r2SCAN+rVV10 run on monoclinic Sn3O4 in P21/c finished: D_calc = 6.18 g/cm³, E_hull (compound itself excluded from the hull) = 25 meV/atom, atomisation energy per atom = 4.76 eV/atom
r2SCAN+rVV10 run on orthorhombic RbTlMoS4 in Cmcm finished: electron mass parallel to the a-axis = 0.36 m_e, m_e* along b = 0.63 m_e, electron effective mass along c = 0.73 m_e